## Y₂VRh₃ (No. 166)
PET-OMAD-S (machine-learned potential) results
cell volume V (hexagonal axes, 18 atoms): 309.3 Å³
volume per atom: 17.18 Å³

## Au4NiCd (P4/mmm)
PBEsol results
cell volume V: 97.34 Å³
number of atoms in the cell: 6
volume per atom: 16.22 Å³

## Ce5Si3 (P63/mcm)
r2SCAN results
cell volume: 437.6 Å³
number of atoms in the cell: 16

## Zr₄Ni₂P₅ (No. 164)
PBE results
volume of the conventional unit cell: 183.5 Å³
number of formula units Z: 1
volume per atom: 16.68 Å³

## Ni₆BSn₂ (No. 225)
PBEsol results
conventional cell volume (36 atoms): 426.3 Å³

## Ca4Ni4Ga (C2/m)
MACE-MPA-0 (machine-learned potential) results
volume of the conventional unit cell (Z = 2): 375.4 Å³

## Zn4TeSSe2 (Cm)
PBEsol results
unit-cell volume: 365.6 Å³
number of formula units Z: 2

## TaGeSi (No. 107)
r2SCAN results
volume of the unit cell (6 atoms): 91.78 Å³